First-principles data

When brownmillerite GaMnO$_5$Sr$_2$ is calculated with r2SCAN+U, the theoretical lowest direct bandgap is 1.63 eV. When a neutral tantalum-site vacancy in Ru$_2$TaTi (P4/mmm) (vs. pure elements, 32 atoms/cell) is calculated with DFT-PBEsol, the formation energy E$_f$ is 1.30 eV. When F$_4$O$_2$P$_2$ (P2$_1$/m) is calculated with r2SCAN+D4, the ΔE$_f$ is -2.42 eV atom⁻¹. We ran DFT (r2SCAN) on Cr$_6$PtW (Pm$\bar{3}$) and found that its maximum magnetic moment on an individual atom is 2.35 Bohr magnetons, its saturation magnetization is 0.00 T, its abs((N_↑ − N_↓)/(N_↑ + N_↓)) at E$_F$ is 0.0 % and its energy gain of the FM state over the most stable alternative spin configuration is -151 meV per magnetic atom. We ran r2SCAN+rVV10 on RbSbTe$_2$ (R$\bar{3}$m) and found that its ρ is 5.21 g/cc, its E$_{hull}$ (compound itself excluded from the hull) is -3 meV/atom and its cohesive energy is 2.76 eV atom⁻¹. When O$_8$Pb$_2$PoSi$_2$ (C2/m) is calculated with r2SCAN+rVV10, the ΔE$_f$ is -2.06 eV atom⁻¹. We ran DFT (r2SCAN) on HfMoSi$_2$ (Pmm2) and found that its mean atomic volume is 16.0 A^3/atom. When a neutral platinum-site vacancy in Pt$_2$Sn$_3$ (P6$_3$/mmc) (30-atom simulation cell) is calculated with DFT-PBEsol (remark: doubtful), the D(E) averaged from about 0.4 eV below to about 0.4 eV above E$_F$ is 0.315 states/eV per atom. When AgNZn (F$\bar{4}$3m) is calculated with DFT-PBEsol (remark: without LO-TO splitting), the ω$_{max}$(Γ) is 141 cm⁻¹. We ran rSCAN on NS$_3$Sc$_4$ (Pm$\bar{3}$m) and found that its D(E) averaged from about 0.4 eV below to about 0.4 eV above E$_F$ is 0.371 states/eV per atom. We ran r2SCAN+rVV10 on MoS$_4$Ta (Pm) and found that its mean atomic volume is 18.7 A^3/atom. When Mg3Br5F (P31m) is calculated with hybrid DFT (HSE06), the theoretical lowest direct bandgap is 5.30 eV. We ran PBEsol, Reuss's bound at 300 K on TcY$_2$Zr (Pnma) and found that its PBEsol Reuss bulk modulus K$_R$ at 300 K is 72.4 GPa. When BeMgN$_4$Si$_2$ (I$\bar{4}$) is calculated with DFT-PBE, the net magnetic moment μ is 0.00 Bohr magnetons per atom. We ran hybrid DFT (HSE06) on Sr2Ge (Fm-3m) and found that its theoretical band gap is 0.74 eV. When CoNiSn2 (P4/mmm) is calculated with DFT-PBEsol, the lowest zone-centre optic mode frequency (negative when imaginary) is 65.68 cm⁻¹. We ran r2SCAN+rVV10 on BaUO3 (Pnma) and found that its mean atomic volume is 17.1 A^3/atom. When L12 Al$_3$Lu (Pm$\bar{3}$m) is calculated with DFT-PBEsol, the mean atomic volume is 17.8 A^3/atom. When IrLa$_2$Si$_3$ (P6/mmm) is calculated with DFT-PBE, the ΔE$_f$ is -0.91 eV atom⁻¹. When Nb$_3$RhS$_6$ (P6$_3$22) is calculated with DFT (r2SCAN), the ΔE$_f$ is -1.19 eV atom⁻¹. We ran DFT (r2SCAN) on AuScSe2 (R-3m) and found that its theoretical lowest direct bandgap is 1.70 eV. We ran DFT-PBE on Br$_3$CsYb (P4/mbm) and found that its ρ is 4.72 g/cc, its E$_{hull}$ (compound itself excluded from the hull) is -11 meV/atom and its cohesive energy is 3.22 eV atom⁻¹. When Al$_3$As$_2$P (Imm2) (using the Ga$_3$PAs$_2$ cell parameters) is calculated with DFT (r2SCAN), the hole effective mass m$_h$* harmonically averaged over directions is 0.301 m_0. We ran PET-OMAD-S (machine-learned potential) on GaInP$_2$ (P3m1) (ε_[0001] = +3.6%, uniaxial) and found that its total energy per atom referenced to zero strain is 12.16 meV/atom and its σ (uniaxial, tension positive) is 4.702 GPa.